Crystal	Space group	System	Method	Remark	Result
Au4InSc3	P4/mmm, No. 123	-	r2SCAN	-	unscreened intraband plasma energy 4.89 eV; lowest plasmon energy 11.81 eV; localized surface plasmon resonance quality factor −ε_1/ε_2 at 633 nm 0.21; opaque-surface solar absorptance α_sol 41 %; visible transmittance T_vis at a film thickness of 10 nm 39 %; width of the energy range where the principal components of Re ε differ in sign 0.00 eV
Ag3F7Ti	R3m, No. 160	holes	r²SCAN+SOC	The holes are so heavy that they may hop rather than move in bands, which the calculation assumes	S at carrier concentration 1e+18 cm⁻³ and T = 600 K 908 uV/K; S at carrier concentration 1e+19 cm⁻³ and T = 600 K 710 uV/K; S at carrier concentration 1e+20 cm⁻³ and T = 600 K 511 uV/K; S at carrier concentration 1e+21 cm⁻³ and T = 600 K 311 uV/K
CoRuZr2	Fm-3m, No. 225	-	r2SCAN	-	color coordinate L* 75; CIE a* -1; b* (CIELAB color) -3; C*_ab 3
Ga6LaY2	P6/mmm, No. 191	-	r2SCAN	-	ρλ figure of merit along the worst transport axis 20.0 ×10⁻¹⁶ Ω m²